At the MACE-MPA-0 (machine-learned potential) level, monoclinic SnPbZn₂ in #6 (remark: doubtful) shows a volume of the conventional unit cell (4 atoms) of 92.28 Å³.